Simulation summary

Compound, Space group, Functional, ρλ product along the least favorable axis [×10⁻¹⁶ Ω m²]
PdCu3Au4, P4/mmm, r2SCAN meta-GGA, 10.9
SrAu10Ga2, Fmmm, r2SCAN meta-GGA, 25.4
La2Au2Zn15, R-3m, r2SCAN meta-GGA, 22.1
ZrFe₂CP, Cmcm, r2SCAN meta-GGA, 30.3
V4W4Mo3, C2/m, r2SCAN meta-GGA, 11.8
Er3Fe4Ge4, Immm, r2SCAN meta-GGA, 47.3
PdZn₂In, Cmcm, r2SCAN meta-GGA, 13.1
Pt5SiAs, P4/mmm, r2SCAN meta-GGA, 17.2